First-principles data

With r2SCAN with HSE06 band edges, we obtain for Tb replacing In in spinel zinc indate (space group Fd-3m, no. 227) (in the growth environment that most promotes this defect) a formation energy with the Fermi level at midgap of 0.76 eV.
Calculations on an O monovacancy in baddeleyite-type titania (space group P2_1/c, no. 14) (4e (0.44, 0.18, 0.65), under optimal growth conditions for forming this defect) with r2SCAN with HSE06 band edges (remark: further charges may be stable) yield a formation energy with the Fermi level at midgap of -0.45 eV.
Calculations on a Cd monovacancy in InCd2AgS4 (space group I-42m, no. 121) (in the growth environment that most promotes this defect) with r2SCAN+rVV10 with HSE06 band edges (remark: further charges may be stable) yield a formation energy with the Fermi level at midgap of 1.96 eV.
Calculations on Al replacing Hf in HfKS2F (space group P2_1/m, no. 11) (in the growth environment that most promotes this defect) with r2SCAN with HSE06 band edges (remark: further charges may be stable) yield a formation energy with the Fermi level at midgap of 1.18 eV.